Within HSE06+D3, ZnAlAsTe (R3m) is found to have a volume of the conventional unit cell (hexagonal axes) of 295.2 Å³, a number of formula units Z of 3 and a volume per atom of 24.60 Å³.
IrPtGe2 (Pmn21) was studied in PBEsol, where its volume of the unit cell (Z = 2) equals 125.7 Å³.
Within MS1, LaPdCuZn (R3m) is found to have a volume of the conventional unit cell (hexagonal axes, 12 atoms) of 238.4 Å³.
Pb<sub>2</sub>SSe (R-3m) was studied in r²SCAN, where its cell volume (hexagonal axes) equals 336.3 Å³ and its number of formula units Z equals 3.